When monoclinic Ag3SnP7 (space group P21/m) is calculated with HSE06, the computed smallest direct gap is 1.22 eV.

When AsPO5 (space group C2/c) is calculated with r²SCAN, the high-frequency dielectric constant ε_∞ is 3.28, the ionic permittivity is 5.60, the refractive index (RI) is 1.81, the linear birefringence is 0.075, the sub-gap reflectivity R is 0.083 and the electronic dipole polarizability is 7.67 Å³ per formula unit.

When rhombohedral MoGa5 (space group R-3c) is calculated with r²SCAN, the elastic constant C11 is 164 GPa, the elastic constant C12 is 44.0 GPa, the elastic constant C13 is 91.2 GPa, the elastic constant C33 is 260 GPa, the elastic constant C44 is 67.6 GPa and the elastic constant C14 is -13.5 GPa.

When a (201) slab of orthorhombic Pt5Zn2Ge (space group Pbam) is calculated with RPBE, the energy of hydrogen adsorption with the revised Perdew–Burke–Ernzerhof (RPBE) functional is -0.42 eV, the energy of sulfur adsorption with the revised Perdew–Burke–Ernzerhof (RPBE) functional is -1.12 eV and the ΔE_H* − ΔE_S* (RPBE) is 0.71 eV.

When Bi substituting for Sn (next to 2 Ge and 2 Sn) in Sn2GeSi (space group I212121) (1 in 16) is calculated with PET-MAD-S 1.6+D3(BJ) (machine-learned potential), the substitutional energy is 0.6 eV.

We ran HSE06 on the point defect V_Ca in trigonal CaZn2Sb2 (space group P-3m1) and found that its trap level E_t − E_v (0/−) is 0.00 eV, its trap depth E_c − E_t (0/−) is 0.50 eV, its trap level E_t − E_v (−/2−) is 0.04 eV and its trap depth E_c − E_t (−/2−) is 0.47 eV.

When hexagonal HfNbAsP (space group P-6m2) (in the HfZrAsP lattice) is calculated with LDA, the density of states N(E) averaged over approximately E_F ± 0.2 eV is 0.496 states/eV per atom.

We ran r²SCAN+rVV10 with HSE06 band edges on the point defect V_As in trigonal SrMg2As2 (space group P-3m1) (optimal growth conditions for forming the defect) (remark: further charges may be stable) and found that its formation energy (charge +3, Fermi level at VBM) is 0.10 eV, its formation energy (charge +2, Fermi level at VBM) is -0.15 eV, its formation energy (charge +1, Fermi level at VBM) is 0.16 eV and its formation energy (charge 0, Fermi level at VBM) is 2.08 eV.